DFT results

| compound | space group | method | result |
|---|---|---|---|
| Ba2InTe5Y | Cmc21 | r2SCAN+rVV10 | modulus of rigidity 18.2 GPa; elastic modulus (E) 46.1 GPa; negative ratio of transverse to axial strain 0.27; crystallographic density D_x 5.68 g/cm^3; bulk modulus 32.2 GPa; universal anisotropy index A^U 0.56 |
| CoMn3P4 | Pm | r²SCAN | modulus of rigidity 119 GPa; elastic modulus (E) 270 GPa; negative ratio of transverse to axial strain 0.14; crystallographic density D_x 5.97 g/cm^3; bulk modulus 121 GPa; universal anisotropy index A^U 0.25 |
| AgLiSe | R-3m | r2SCAN+D4 | modulus of rigidity 14 GPa; elastic modulus (E) 38 GPa |
| InRh2Zn | P4/mmm | r²SCAN | modulus of rigidity 81.4 GPa; elastic modulus (E) 212 GPa; negative ratio of transverse to axial strain 0.30; crystallographic density D_x 10.7 g/cm^3; bulk modulus 181 GPa; universal anisotropy index A^U 0.51 |
| CsGdS2 | R-3m | r2SCAN+rVV10 | modulus of rigidity 27.4 GPa; elastic modulus (E) 68.7 GPa; negative ratio of transverse to axial strain 0.25; crystallographic density D_x 5.02 g/cm^3; bulk modulus 46.1 GPa; universal anisotropy index A^U 0.63 |
| FNO6Ti4 | Cm | r2SCAN+U | modulus of rigidity 89 GPa; elastic modulus (E) 228 GPa |
| PS4Si3Y8 | R-3m | r²SCAN | modulus of rigidity 54.1 GPa; elastic modulus (E) 132 GPa; negative ratio of transverse to axial strain 0.22; crystallographic density D_x 4.29 g/cm^3; bulk modulus 78.8 GPa; universal anisotropy index A^U 0.41 |
| GeTeTi | P4/nmm | r2SCAN+rVV10 | modulus of rigidity 40.8 GPa; elastic modulus (E) 97.0 GPa; negative ratio of transverse to axial strain 0.19; crystallographic density D_x 6.62 g/cm^3; bulk modulus 33.6 GPa; universal anisotropy index A^U 3.8 |
| Y2CuN | Cmcm | r²SCAN | modulus of rigidity 48.8 GPa; elastic modulus (E) 126 GPa; negative ratio of transverse to axial strain 0.29; crystallographic density D_x 5.91 g/cm^3; bulk modulus 98.6 GPa; universal anisotropy index A^U 0.65 |
| B2CCo2Gd | I4/mmm | r²SCAN | modulus of rigidity 85.8 GPa; elastic modulus (E) 223 GPa; negative ratio of transverse to axial strain 0.30; crystallographic density D_x 7.85 g/cm^3; bulk modulus 185 GPa; universal anisotropy index A^U 0.53 |
| BaGa2O3S | Imm2 | r²SCAN | modulus of rigidity 35.6 GPa; elastic modulus (E) 91.4 GPa; negative ratio of transverse to axial strain 0.28; crystallographic density D_x 4.85 g/cm^3; bulk modulus 69.5 GPa; universal anisotropy index A^U 0.23 |
| GaSm | Cmcm | r²SCAN | modulus of rigidity 38.7 GPa; elastic modulus (E) 96.9 GPa; negative ratio of transverse to axial strain 0.25; crystallographic density D_x 7.22 g/cm^3; bulk modulus 65.3 GPa; universal anisotropy index A^U 0.37 |
| CoNi2 | I4/mmm | r²SCAN | modulus of rigidity 102 GPa; elastic modulus (E) 266 GPa |
| CrMn2Rh | P4/mmm | r²SCAN | modulus of rigidity 80.7 GPa; elastic modulus (E) 202 GPa; negative ratio of transverse to axial strain 0.25; crystallographic density D_x 7.81 g/cm^3; bulk modulus 134 GPa; universal anisotropy index A^U 0.87 |
| Au5Cu4Mg | P4/mmm | r²SCAN | modulus of rigidity 24.5 GPa; elastic modulus (E) 69.2 GPa; negative ratio of transverse to axial strain 0.42; crystallographic density D_x 13.9 g/cm^3; bulk modulus 137 GPa; universal anisotropy index A^U 37 |
| Sc6Ru5As | Immm | r²SCAN | modulus of rigidity 62.0 GPa; elastic modulus (E) 162 GPa; negative ratio of transverse to axial strain 0.31; crystallographic density D_x 7.07 g/cm^3; bulk modulus 141 GPa; universal anisotropy index A^U 0.14 |
| CrFe3Mo2 | R-3m | r²SCAN | modulus of rigidity 88.6 GPa; elastic modulus (E) 226 GPa; negative ratio of transverse to axial strain 0.28; crystallographic density D_x 8.85 g/cm^3; bulk modulus 169 GPa; universal anisotropy index A^U 0.49 |
| MnSiZr | P-62m | r²SCAN | modulus of rigidity 88 GPa; elastic modulus (E) 215 GPa |
| Al10Mn | Fd-3m | r²SCAN | modulus of rigidity 43.6 GPa; elastic modulus (E) 112 GPa; negative ratio of transverse to axial strain 0.28; crystallographic density D_x 2.97 g/cm^3; bulk modulus 84.1 GPa; universal anisotropy index A^U 0.23 |
| Nd2O13Te2W2 | P-1 | r²SCAN | modulus of rigidity 45.8 GPa; elastic modulus (E) 113 GPa; negative ratio of transverse to axial strain 0.24; crystallographic density D_x 7.00 g/cm^3; bulk modulus 69.3 GPa; universal anisotropy index A^U 0.38 |
| AlMg6Sn | P4/mmm | r²SCAN | modulus of rigidity 27.9 GPa; elastic modulus (E) 70.0 GPa; negative ratio of transverse to axial strain 0.26; crystallographic density D_x 2.82 g/cm^3; bulk modulus 47.7 GPa; universal anisotropy index A^U 0.02 |
| Ni2P3Ti4 | Amm2 | r²SCAN | modulus of rigidity 108 GPa; elastic modulus (E) 272 GPa; negative ratio of transverse to axial strain 0.26; crystallographic density D_x 5.67 g/cm^3; bulk modulus 187 GPa; universal anisotropy index A^U 0.40 |
| MnCoGe4 | I4/m | r²SCAN | modulus of rigidity 60.1 GPa; elastic modulus (E) 150 GPa; negative ratio of transverse to axial strain 0.25; crystallographic density D_x 7.40 g/cm^3; bulk modulus 99.7 GPa; universal anisotropy index A^U 0.76 |
| Ga2Pd6Sr3 | Im-3m | r²SCAN | modulus of rigidity 34.6 GPa; elastic modulus (E) 90.4 GPa; negative ratio of transverse to axial strain 0.31; crystallographic density D_x 7.51 g/cm^3; bulk modulus 78.4 GPa; universal anisotropy index A^U 0.18 |